First-principles data

formula & symmetry & system & functional & adsorption energy for CO bound to a cationic metal or metalloid centre [eV] & adsorption energy for H2O bound to a cationic metal or metalloid centre [eV] & E_ads(CO) − E_ads(H2O) on a metal or metalloid ion [eV] \\
\hline
Ir1 O9 V3 & P6_3/mmc & (10-10) slab, on: cation & r2SCAN+U & -2.03 & -0.59 & -1.43 \\